Compound & Space group & Case & Functional & Remark & Binding energy of a single interstitial C atom [eV] & Change in cell volume induced by one extra carbon atom [Å³] & Total magnetic moment of the cell with one extra C atom relative to the pristine cell [μ_B] \\
\hline
Er4Pt9Rh3 & #221 & C_i defect & r2SCAN meta-GGA & 4f moments left out & 1.88 & 4.9 & -3.06 \\